First-principles data

| crystal | space group | system | method | result |
|---|---|---|---|---|
| NdAu2Si2 (neodymium gold silicide) | I4/mmm | - | DFT-r2SCAN | plasma frequency 5.13 eV; rms Fermi velocity 8.97 ×10⁵ m/s; resistivity times mean free path 17.1 ×10⁻¹⁶ Ω m²; lowest plasma frequency 5.06 eV; highest plasma frequency 5.17 eV; resistivity times mean free path along best axis 16.1 ×10⁻¹⁶ Ω m² |
| ScPSe3S | P-1 | F on S's site | DFT-HSE06 | transition level above valence band (+1/0) 0.75 eV; transition level below conduction band (+1/0) 1.25 eV; transition level above valence band (0/-1) 1.02 eV; transition level below conduction band (0/-1) 0.99 eV |
| KNa2BO3 | Pmmn | Ba on K's site | r2SCAN with HSE06 band edges | transition level above valence band (+1/0) 4.51 eV; transition level below conduction band (+1/0) 0.17 eV |
| Sr2InTaO6 | I4/m | electrons | r2SCAN+SOC | Seebeck coefficient at 300 K (doping 1e+18 per cm³) -510 μV/K; Seebeck coefficient at 300 K (doping 1e+19 per cm³) -315 μV/K; Seebeck coefficient at 300 K (doping 1e+20 per cm³) -138 μV/K; Seebeck coefficient at 300 K (doping 1e+21 per cm³) -55 μV/K |
| Mn-Cu-Ga compound Mn2CuGa | P4/mmm | - | DFT-PBEsol | energy of formation 0.0 eV per atom |
| Na3CoSn3S8 (sodium cobalt tin sulfide) | R-3m | - | DFT-r2SCAN | energy above hull 52 meV/atom; cohesive energy 3.53 eV/atom; density 3.80 g/cm³; formation energy with spin-orbit coupling -0.768 eV/atom |
| LiPaNS | R-3m | - | DFT-r2SCAN | mean electron mass 4.20 electron masses |
| TaI2Cl2 | Immm | - | r2SCAN+SOC | valence spin splitting 0.00 meV; valence spin splitting coefficient α 0.00 eV Å; conduction spin splitting 0.00 meV; conduction spin splitting coefficient α 0.00 eV Å |